Computed values

Task: estimate the DFT (r2SCAN) result for In3WO6 (space group Amm2).
Answer: conventional cell volume 2578 Å³, number of atoms in the cell 160 and volume per atom 16.11 Å³